crystal, functional, ε_static, E_bind(H2O) [kJ mol⁻¹], volumetric mass density [g cm⁻³]
CHA-type SiO2 with 10 CF2 bridges, PBE-D4, 3.37, 38.3, 1.92